Computed values

According to DFT-PBEsol, monoclinic ZnTa2O6 (zinc tantalate) (C2) has an avg. distance from Ta to its 2 NNs of 1.845 Å.